Computed values

## NbRh intermetallic (P4/mmm)
r2SCAN meta-GGA results
unit cell volume (Z = 1): 31.26 Å³

## SrCaTi2O6 (I-42m)
DFT-LDA results
conventional cell volume: 222.6 Å³
number of formula units Z: 2

## Cu2Co3In3 intermetallic (P-62m)
DFT (PBEsol) results
unit-cell volume: 120.6 Å³
number of formula units Z: 1
volume per atom: 15.07 Å³

## Ga3PAs2 (I-4m2)
PET-OMAD-S (machine-learned potential) results
cell volume V (12 atoms): 261.6 Å³
volume per atom: 21.80 Å³

## Ni3In (Pm-3m)
DFT (PBEsol) results
unit-cell volume: 49.94 Å³
number of atoms in the cell: 4
volume per atom: 12.49 Å³

## iron niobium selenide (FeNb4Se8) (P63/mmc)
r2SCAN meta-GGA results
conventional cell volume: 542.1 Å³
number of formula units Z: 2

## zinc molybdenum oxide (ZnMo2O5) (P-1)
r2SCAN meta-GGA results
conventional cell volume: 181.9 Å³
number of formula units Z: 2
volume per atom: 11.37 Å³

## Ga4PAs3 (R3m)
GFN1-xTB (tight binding) results
cell volume (hexagonal axes): 566.3 Å³
number of formula units Z: 3

## Sr3LiSbO6 (R-3c)
r2SCAN meta-GGA results
unit cell volume (hexagonal axes, Z = 6): 929.3 Å³
volume per atom: 14.08 Å³

## Cs3Ce2ScTe6 (C2/m)
r²SCAN+rVV10 results
cell volume: 957.4 Å³
number of formula units Z: 2

## Bi2Y5O6F9 (Pc)
r2SCAN meta-GGA results
cell volume (Z = 2): 601.0 Å³

## calcium gold cadmium antimonide (Ca3Au2Cd2Sb4) (P-3m1)
r2SCAN meta-GGA results
volume of the conventional unit cell: 298.8 Å³
number of atoms in the cell: 11

## Te2S5 (P2/c)
r²SCAN+rVV10 results
cell volume V (Z = 6): 1168 Å³

## ScNi3Si2 (P6/mmm)
r2SCAN meta-GGA results
volume of the unit cell (6 atoms): 77.16 Å³

## PdRb2I4Br2 (I4/mmm)
HSEsol results
unit cell volume: 649.8 Å³
number of atoms in the cell: 18

## BiSbTe3 (Cm)
PBE+D3(BJ) results
conventional cell volume: 325.3 Å³
number of formula units Z: 2

## Ru2RhAl intermetallic (P4/mmm)
DFT-LDA results
unit-cell volume: 53.09 Å³
number of formula units Z: 1

## thulium indium telluride (Tm2InTe) (R-3m)
r2SCAN meta-GGA results
cell volume V (hexagonal axes): 338.4 Å³
number of formula units Z: 3

## YPt2Cu7Au3 (Imm2)
r2SCAN meta-GGA results
unit cell volume (Z = 2): 383.0 Å³
volume per atom: 14.73 Å³

## tantalum tin silicide (Ta5Sn2Si) (I4/mcm)
r2SCAN meta-GGA results
unit cell volume: 570.9 Å³
number of atoms in the cell: 32

## CdI2 (P42/nmc)
DFT-LDA results
unit cell volume: 230.7 Å³
number of formula units Z: 2

## sodium gallium hydride (NaGaH4) (Cmcm)
r2SCAN meta-GGA results
unit-cell volume (Z = 4): 269.0 Å³
volume per atom: 11.21 Å³

## CaTi2Ga4 intermetallic (I4/mmm)
PET-OMat-S (machine-learned potential) results
unit cell volume: 251.7 Å³
number of atoms in the cell: 14

## AgIn (Pnma)
MACE-MPA-0 (machine-learned potential) results
cell volume: 172.6 Å³
number of formula units Z: 4
volume per atom: 21.57 Å³